Simulation summary

compound & symmetry & functional & E$_{form}$ [eV/atom] & observed \\
\hline
NpB$_6$ (neptunium hexaboride) & Pm$\bar{3}$m & r²SCAN & -0.47 & - \\
SbAsO3 & Cc & rev-vdW-DF2 & -1.34 & - \\
Pr2(CN2)3 & C2/m & r²SCAN & -0.88 & - \\
hcp Al & P63/mmc & r²SCAN & 0.04 & - \\
ScAlGe & P4/nmm & r²SCAN & -0.55 & - \\
Li$_3$Ti$_5$Al$_8$ & P4/mmm & r²SCAN & -0.32 & - \\
cubic magnesium fluorozirconate & - & PBE0 & -3.89 & - \\
Ba$_2$WCu$_2$P$_4$ & P4$_2$/nnm & r²SCAN & -0.80 & - \\
Pb$_2$ThO$_4$ & P4/mmm & HSE06 & -2.29 & - \\
Rb2MnBr4 & I4/mmm & r2SCAN+U & -1.70 & - \\
Er$_3$Pt$_2$ & I4/mcm & r²SCAN & -1.21 & - \\
KScO$_2$ & R$\bar{3}$m & r²SCAN & -3.02 & - \\
LiCaAs & P6$_3$/mmc & r2SCAN+rVV10 & -1.21 & - \\
CsGaSiO$_4$ & Pna2$_1$ & r²SCAN & -2.57 & - \\
ScInAlN$_3$ & P3m1 & PBEsol & -1.01 & - \\
Ni$_3$Cm$_4$O$_9$ & C2/m & r²SCAN & -2.46 & - \\
InTa$_2$Se$_4$ & Imm2 & r²SCAN & -0.84 & - \\
CeOs$_2$B$_2$ & Fddd & r²SCAN & -0.54 & - \\
Mn$_5$Pd$_{14}$ & C2/m & PBE & -0.15 & - \\
Ni$_6$Ge$_2$B & P$\bar{6}$2m & r²SCAN & -0.28 & - \\
Al$_6$Si$_4$Sb & R$\bar{3}$c & PBEsol & 0.22 & - \\
TlLuS$_2$ & R$\bar{3}$m & r²SCAN & -1.68 & - \\
MgRu$_2$Sb & Fm$\bar{3}$m & r²SCAN & -0.23 & - \\
K$_2$O$_2$ (dipotassium peroxide) & P$\bar{6}$2m & r2SCAN+rVV10 & -1.21 & K2O2 (Cmce): formation enthalpy -495.8 kJ/mol (298 K) \\